Calculated properties

We ran BEEF-vdW on PbBeZn$_2$Te$_4$ in #156 and found that its strong-absorption onset (α = 10 μm⁻¹) is 2.108 eV, its reflectance at 589 nm is 33.93 %, its n(589 nm) is 3.728, its optical constant k at λ = 589 nm is 0.465, its n(193 nm) is 1.195 and its optical constant k at λ = 193 nm is 2.073.

When β-AgAlO$_2$ (+1% biaxial strain in the (001) plane) is calculated with DD-PBE0, the strong-absorption onset (α = 10 μm⁻¹) is 5.323 eV, the reflectance at 589 nm is 8.620 %, the n(589 nm) is 1.831, the optical constant k at λ = 589 nm is 0.000, the n(193 nm) is 2.086 and the optical constant k at λ = 193 nm is 0.370.

We ran HSE06 on V$_2$WO$_8$ in #1 and found that its strong-absorption onset (α = 10 μm⁻¹) is 4.269 eV, its reflectance at 589 nm is 17.82 %, its n(589 nm) is 2.461, its optical constant k at λ = 589 nm is 0.000, its n(193 nm) is 2.051 and its optical constant k at λ = 193 nm is 1.721.

We ran r2SCAN on MgPbHg$_6$Se$_8$ in #6 and found that its strong-absorption onset (α = 10 μm⁻¹) is 1.774 eV, its reflectance at 589 nm is 29.60 %, its n(589 nm) is 3.183, its optical constant k at λ = 589 nm is 0.767, its n(193 nm) is 2.078 and its optical constant k at λ = 193 nm is 1.615.

We ran HSE06 on Rb2MgIBr3 in Immm (at 1.5 GPa) and found that its strong-absorption onset (α = 10 μm⁻¹) is 5.946 eV, its reflectance at 589 nm is 7.618 %, its n(589 nm) is 1.762, its optical constant k at λ = 589 nm is 0.000, its n(193 nm) is 2.326 and its optical constant k at λ = 193 nm is 0.267.

When Mg$_2$SnSiN$_4$ in #121 (+1% uniaxial strain along [001], other dimensions held) is calculated with r2SCAN, the strong-absorption onset (α = 10 μm⁻¹) is 3.819 eV, the reflectance at 589 nm is 16.51 %, the n(589 nm) is 2.369, the optical constant k at λ = 589 nm is 0.001, the n(193 nm) is 2.255 and the optical constant k at λ = 193 nm is 1.015.

When Ga$_4$AlP$_2$As$_3$ in #44 (+2.4% biaxial strain in the (010) plane) is calculated with HSE12s, the strong-absorption onset (α = 10 μm⁻¹) is 2.776 eV, the reflectance at 589 nm is 30.01 %, the n(589 nm) is 3.423, the optical constant k at λ = 589 nm is 0.022, the n(193 nm) is 1.847 and the optical constant k at λ = 193 nm is 2.840.

We ran PBEsol on antiperovskite Sr$_3$GeO in #62 (at 4 GPa) (remark: doubtful) and found that its strong-absorption onset (α = 10 μm⁻¹) is 0.635 eV.

When Sr$_2$MnZnO$_2$SeS in #156 (2 + 2 superlattice) is calculated with HSE06 (remark: doubtful: the result may have an error that comes from the set-up or the analysis), the strong-absorption onset (α = 10 μm⁻¹) is 4.470 eV.

When Cs$_4$TaNb$_3$N$_8$ in #81 is calculated with TASK, the strong-absorption onset (α = 10 μm⁻¹) is 2.825 eV, the reflectance at 589 nm is 19.84 %, the n(589 nm) is 2.606, the optical constant k at λ = 589 nm is 0.000, the n(193 nm) is 2.098 and the optical constant k at λ = 193 nm is 0.629.